Ti3W2ReSi12 (P2) was studied in r2SCAN, with independent particles, where its thin-film extinction coefficient (k) at λ = 365 nm equals 2.37 and its thin-film refractive index (n) at λ = 365 nm equals 3.95. Within r2SCAN, with independent particles, Pd3Sn2As (Cmc21) is found to have a thin-film extinction coefficient (k) at λ = 365 nm of 2.77 and a thin-film refractive index (n) at λ = 365 nm of 2.00. Ti2GaSi3 (C2) was studied in r2SCAN, with independent particles, where its thin-film extinction coefficient (k) at λ = 365 nm equals 2.27 and its thin-film refractive index (n) at λ = 365 nm equals 3.54. MgV2O6 (P-1) was studied in r2SCAN+U with the gap of HSE06, with independent particles, where its thin-film extinction coefficient (k) at λ = 365 nm equals 0.00 and its thin-film refractive index (n) at λ = 365 nm equals 2.47. Co2Ni4Cu (I4/mmm) was studied in r2SCAN, with independent particles, where its thin-film extinction coefficient (k) at λ = 365 nm equals 3.24 and its thin-film refractive index (n) at λ = 365 nm equals 1.62. AlZr4N3 (P63/mmc) was studied in r2SCAN, with independent particles, where its thin-film extinction coefficient (k) at λ = 365 nm equals 2.09 and its thin-film refractive index (n) at λ = 365 nm equals 1.49. VSbO5 (C2/c) was studied in r2SCAN+U with the gap of HSE06, with independent particles, where its thin-film extinction coefficient (k) at λ = 365 nm equals 0.00 and its thin-film refractive index (n) at λ = 365 nm equals 2.22.